{"formula": "Cs-Ag-Bi compound Cs3Ag3Bi2", "sg": "I-43m", "xc": "DFT-HSE06", "computed band gap [eV]": 0.47}
{"formula": "cobalt manganite", "sg": "I4_1/amd", "xc": "r²SCAN+U", "density [g/cm³]": 5.07, "energy above competing phases [meV/atom]": -28}
{"formula": "HfTaN3", "sg": "Pnma", "xc": "r²SCAN shifted to the HSE06 gap", "computed onset above band gap [eV]": 0.33, "onset of direct absorption at 10 per μm [eV]": 1.67, "direct absorption at 589 nm [per μm]": 19, "efficiency of an ideal solar cell 0.5 μm thick by direct absorption [%]": 13.7}
{"formula": "delta-Ni2Al3", "sg": "P-3m1", "xc": "DFT-r2SCAN", "percent change of axes for 1 percent of volume (a)": 0.34, "percent change of axes for 1 percent of volume (c)": 0.31}
{"formula": "ScHfSb", "sg": "P4/nmm", "xc": "DFT-r2SCAN", "states at Fermi level with spin-orbit coupling [per eV per atom]": 0.82}
{"formula": "Ga5PN3Sb", "sg": "R3m", "xc": "HSE12s", "density of states within about 0.2 eV of the Fermi level [states/eV per atom]": 0.120}
{"formula": "Zn3Al2SeS5", "sg": "R3", "case": "holes", "xc": "HSE06+SOC", "Seebeck coefficient at 300 K (doping 1e+18 per cm³) [μV/K]": 595, "Seebeck coefficient at 300 K (doping 1e+19 per cm³) [μV/K]": 397, "Seebeck coefficient at 300 K (doping 1e+20 per cm³) [μV/K]": 207, "Seebeck coefficient at 300 K (doping 1e+21 per cm³) [μV/K]": 55}
{"formula": "Bi2IrO6", "sg": "P42/mnm", "xc": "DFT-r2SCAN", "mean Bader basin volume (Bi) [Å³]": 16.7, "mean Bader basin volume (Ir) [Å³]": 11.6, "mean Bader basin volume (O) [Å³]": 13.6}